Task: estimate the PBE0 result for Hf-site Si paired with Hf-site Ti in o-hafnia [No. 29] (remark: the host may rearrange around Si_Hf–Ti_Hf(+2)).
Answer: binding energy of the complex (Si_Hf^1+ + Ti_Hf^1+ -> (Si_Hf–Ti_Hf)^2+, energy released on pairing) 0.48 eV